Simulation summary

HfTi2Zn2Al2 (space group C2/m) by r2SCAN-L (remark: doubtful: it includes the strain energy of another functional's geometry) -> energy per atom referenced to the Cmmm atomic arrangement -1.588 meV per atom